We ran PBEsol on Fr₂CsK₃Cl₆ (space group C2/m) and found that its cell volume is 868.9 Å³, its number of formula units Z is 2 and its volume per atom is 36.20 Å³.